Calculated properties

LaBi3Mo4N12 (space group C2, monoclinic) was studied in r2SCAN meta-GGA, where its electron effective mass equals 1.26 m_0.

O-site F (F_O) (site 1 of 3) in double perovskite Ca2AlTaO6 (1 in 24) was studied in r2SCAN meta-GGA, where its substitutional energy equals 1.49 eV.